* CrVAsO$_6$ (P4$_2$nm, No. 102), at 300 K: r2SCAN+U median mean free path of heat-carrying phonons 89 nm, v$_{median}$ of heat-carrying phonons 4.8 km s⁻¹, median τ of heat-carrying phonons 15 ps